We ran DFT-r2SCAN on Y3AgZn2 (space group P4/mmm) and found that its modulus of rigidity (G) is 33.9 GPa, its E-modulus is 87.1 GPa, its transverse contraction ratio is 0.28, its calculated density is 6.08 g/cm^3, its bulk modulus (K) is 66.9 GPa and its universal anisotropic index is 0.38.
We ran r2SCAN+rVV10 on K$_{2}$CuVS$_{4}$ (space group Fddd) and found that its modulus of rigidity (G) is 13.5 GPa, its E-modulus is 34.6 GPa, its transverse contraction ratio is 0.28, its calculated density is 2.78 g/cm^3, its bulk modulus (K) is 24.4 GPa and its universal anisotropic index is 1.7.
When HgAu$_{2}$SiSe$_{2}$S$_{2}$ (space group C2) is calculated with DFT-r2SCAN, the modulus of rigidity (G) is 12 GPa and the E-modulus is 32 GPa.
When Sc$_{2}$FeAl$_{4}$Ge$_{2}$ (space group I4/mmm) is calculated with DFT-r2SCAN, the modulus of rigidity (G) is 61.9 GPa, the E-modulus is 154 GPa, the transverse contraction ratio is 0.24, the calculated density is 4.33 g/cm^3, the bulk modulus (K) is 99.0 GPa and the universal anisotropic index is 0.05.
We ran DFT-r2SCAN on Ti$_{2}$Nb$_{2}$GaC$_{3}$ (space group P6$_{3}$/mmc) and found that its modulus of rigidity (G) is 142 GPa, its E-modulus is 346 GPa, its transverse contraction ratio is 0.21, its calculated density is 6.47 g/cm^3, its bulk modulus (K) is 201 GPa and its universal anisotropic index is 0.08.
When ScTiB4 (space group P6/mmm) is calculated with DFT-r2SCAN, the modulus of rigidity (G) is 240 GPa, the E-modulus is 530 GPa, the transverse contraction ratio is 0.11, the calculated density is 4.07 g/cm^3, the bulk modulus (K) is 223 GPa and the universal anisotropic index is 0.12.
When GaSe2 (space group P-1) is calculated with r2SCAN+rVV10, the modulus of rigidity (G) is 14 GPa and the E-modulus is 35 GPa.
When La$_{2}$ScPd$_{4}$Si$_{3}$ (space group P$\bar{4}$m2) is calculated with DFT-r2SCAN, the modulus of rigidity (G) is 33.1 GPa, the E-modulus is 90.6 GPa, the transverse contraction ratio is 0.37, the calculated density is 7.17 g/cm^3, the bulk modulus (K) is 115 GPa and the universal anisotropic index is 0.60.
When CuNiMnS$_{4}$ (space group Imma) is calculated with DFT-r2SCAN, the modulus of rigidity (G) is 40.8 GPa, the E-modulus is 107 GPa, the transverse contraction ratio is 0.31, the calculated density is 4.49 g/cm^3, the bulk modulus (K) is 95.7 GPa and the universal anisotropic index is 0.34.
We ran r2SCAN+rVV10 on Ag2CuVO4 (space group P1) and found that its modulus of rigidity (G) is 22 GPa and its E-modulus is 62 GPa.
When LuZn(PO$_{4}$)(SO$_{4}$) (space group I$\bar{4}$m2) is calculated with DFT-r2SCAN, the modulus of rigidity (G) is 54 GPa and the E-modulus is 142 GPa.
We ran r2SCAN+rVV10 on Y3AsSe6 (space group Cmc21) and found that its modulus of rigidity (G) is 24.4 GPa, its E-modulus is 63.5 GPa, its transverse contraction ratio is 0.30, its calculated density is 5.20 g/cm^3, its bulk modulus (K) is 53.0 GPa and its universal anisotropic index is 0.39.
We ran r2SCAN+rVV10 on C$_{5}$H$_{4}$BrCl$_{2}$CuN (space group C2/c) and found that its modulus of rigidity (G) is 3.7 GPa, its E-modulus is 10.2 GPa, its transverse contraction ratio is 0.38, its calculated density is 2.36 g/cm^3, its bulk modulus (K) is 13.5 GPa and its universal anisotropic index is 8.5.
We ran DFT-PBEsol on MgB2C2 (space group Pbcn) and found that its modulus of rigidity (G) is 106 GPa and its E-modulus is 260 GPa.
We ran DFT-r2SCAN on Au$_{2}$PdIn (space group P4/mmm) and found that its modulus of rigidity (G) is 22.0 GPa, its E-modulus is 62.7 GPa, its transverse contraction ratio is 0.43, its calculated density is 14.6 g/cm^3, its bulk modulus (K) is 142 GPa and its universal anisotropic index is 1.2.
We ran DFT-r2SCAN on Ti$_{4}$MoRh$_{3}$ (space group I4/mmm) and found that its modulus of rigidity (G) is 78.8 GPa, its E-modulus is 209 GPa, its transverse contraction ratio is 0.33, its calculated density is 8.34 g/cm^3, its bulk modulus (K) is 204 GPa and its universal anisotropic index is 0.14.
We ran DFT-r2SCAN on DyAsS (space group Pnma) and found that its modulus of rigidity (G) is 62.1 GPa, its E-modulus is 152 GPa, its transverse contraction ratio is 0.22, its calculated density is 7.22 g/cm^3, its bulk modulus (K) is 90.6 GPa and its universal anisotropic index is 0.46.
When Sc$_{6}$AuGa$_{5}$ (space group Cmmm) is calculated with DFT-r2SCAN, the modulus of rigidity (G) is 32.9 GPa, the E-modulus is 87.7 GPa, the transverse contraction ratio is 0.33, the calculated density is 5.98 g/cm^3, the bulk modulus (K) is 88.6 GPa and the universal anisotropic index is 5.1.
We ran DFT-r2SCAN on gallium(III) selenite (space group P6$_{3}$/m) and found that its modulus of rigidity (G) is 23.5 GPa, its E-modulus is 61.0 GPa, its transverse contraction ratio is 0.30, its calculated density is 3.49 g/cm^3, its bulk modulus (K) is 49.2 GPa and its universal anisotropic index is 1.4.
When VTcN4H4 (space group Pmma) is calculated with r2SCAN+rVV10, the modulus of rigidity (G) is 65 GPa and the E-modulus is 155 GPa.
We ran DFT-r2SCAN on Mg$_{2}$Ag$_{3}$Sn$_{2}$ (space group Immm) and found that its modulus of rigidity (G) is 19.1 GPa, its E-modulus is 52.1 GPa, its transverse contraction ratio is 0.37, its calculated density is 6.81 g/cm^3, its bulk modulus (K) is 64.5 GPa and its universal anisotropic index is 0.97.
We ran DFT-r2SCAN on SrPt4P6 (space group C2/c) and found that its modulus of rigidity (G) is 79 GPa and its E-modulus is 202 GPa.
When NiAuSb$_{2}$ (space group P$\bar{3}$m1) is calculated with DFT-r2SCAN, the modulus of rigidity (G) is 28.8 GPa, the E-modulus is 79.1 GPa, the transverse contraction ratio is 0.37, the calculated density is 10.2 g/cm^3, the bulk modulus (K) is 103 GPa and the universal anisotropic index is 0.73.
When RuSiAsP (space group Pnma) is calculated with DFT-PBEsol, the modulus of rigidity (G) is 109 GPa and the E-modulus is 266 GPa.